r2SCAN shifted to the HSE06 gap gives EuH8KN4 (C2/c) a refractive index at 589 nm (at 59° from a) of 1.66, a refractive index at 589 nm (along b) of 1.82 and a refractive index at 589 nm (at 27° from c) of 1.90. r2SCAN+U shifted to the HSE06 gap gives CaFeNbO7Zr (C2/c) a refractive index at 589 nm (nearly perpendicular to the bc plane) of 2.18, a refractive index at 589 nm (along b) of 2.19 and a refractive index at 589 nm (at 5° from c) of 2.25. r2SCAN shifted to the HSE06 gap predicts that columbite-type MgO6V2 has a refractive index at 589 nm (along a) of 2.66, a refractive index at 589 nm (along b) of 2.44 and a refractive index at 589 nm (along c) of 2.61. r2SCAN+rVV10 shifted to the HSE06 gap gives C14H12CdN8S2 (C2/c) a refractive index at 589 nm (at 28° from c) of 1.72, a refractive index at 589 nm (at 36° from a) of 1.85 and a refractive index at 589 nm (along b) of 1.94. r2SCAN+rVV10 shifted to the HSE06 gap gives FeGeOSe (Pca21) a refractive index at 589 nm (along a) of 4.03, a refractive index at 589 nm (along b) of 3.01 and a refractive index at 589 nm (along c) of 3.65. r2SCAN shifted to the HSE06 gap predicts that AgRhS4Sn (Imma) has a refractive index at 589 nm (along a) of 3.71, a refractive index at 589 nm (along b) of 3.90 and a refractive index at 589 nm (along c) of 3.70. r2SCAN+rVV10 shifted to the HSE06 gap gives Br5GeLiRb2 (Cmc21) a refractive index at 589 nm (along a) of 2.02, a refractive index at 589 nm (along b) of 1.98 and a refractive index at 589 nm (along c) of 1.95. r2SCAN+rVV10 shifted to the HSE06 gap predicts that F4H8N2Zn (P21/c) has a refractive index at 589 nm (perpendicular to the ab plane) of 1.47, a refractive index at 589 nm (along b) of 1.47 and a refractive index at 589 nm (along a) of 1.48.